Simulation summary

r²SCAN predicts that AuFeNi (Imm2, No. 44) has an ε_2^inter(3 eV) of 12 and an ε_2^inter(5 eV) of 6.9. r²SCAN predicts that Ge₇P₁₂Sr (R-3, No. 148) has a Sr-projected mean phonon frequency of 39 1/cm, a Ge-projected mean phonon frequency of 193 1/cm and a P-projected mean phonon frequency of 288 1/cm. r²SCAN gives As₄Ba₂Pd₃Rh (P-4m2, No. 115) a spectral width of the hyperbolic regime of 0.03 eV and a mean imaginary part of the interband dielectric function from 800 to 2500 nm of 25. r²SCAN gives ScIn3S6 (R3) (at 600 K) a wavenumber below which vibrational modes carry 50% of the heat current of 41 1/cm and a wavenumber below which vibrational modes carry 90% of the heat current of 110 1/cm.